Formula & Symmetry & Theory & v$_L$ (polycrystal) [km s⁻¹] & v$_t$ (polycrystal) [km s⁻¹] & Elastic Debye temperature θ$_D$ [K] \\
\hline
cubic GeO$_8$SnZn$_4$ & F$\bar{4}$3m & rigid-ion Morse (force field) & 6.149 & 3.109 & 470.9 \\
half-Heusler MgPtSn & - & MACE-MPA-0 (machine-learned potential) & 3.621 & 1.775 & 213.5 \\
cubic In$_3$N$_4$Sc & P$\bar{4}$3m & PET-MAD-S 1.6 (machine-learned potential) & 5.828 & 2.929 & 392.9 \\
cubic IrNbTiV & F$\bar{4}$3m & MACE-MPA-0 (machine-learned potential) & 5.519 & 2.353 & 319.8 \\